Simulation summary

Task: estimate the r2SCAN+rVV10 result for RbK2LiCl4 (Cmcm).
Answer: electron mass (along a) 0.46 m_e, electron mass (along c) 0.47 m_e and electron mass (along b) 0.47 m_e

Task: estimate the r2SCAN+rVV10 result for AsCaCl₆K (P312, #149).
Answer: electron mass (in the ab plane) 2.1 m_e and electron mass (along c) 1.2 m_e

Q: What does r2SCAN+rVV10 give for CsCaHCl2 (P4/mmm)?
A: The electron mass (in the ab plane) is 0.65 m_e and the electron mass (along c) is 0.88 m_e.

Task: estimate the DFT (r2SCAN) result for O₂Si (Imma, #74).
Answer: electron mass (along a) 0.61 m_e, electron mass (along b) 0.65 m_e and electron mass (along c) 0.65 m_e
When O2Si (amorphous) is measured, the electron mass is 0.5 m_e (film, tunnelling effective mass, thermally grown thin oxide, Fowler-Nordheim tunnelling).